Q: What does r2SCAN with hybrid band edges give for amorphous La0.8Ba0.2O1.4 on SiGe (remark: a learned potential made the glass; this method failed its lab check)?
A: The electron barrier is 1.757 eV and the hole barrier is 2.113 eV.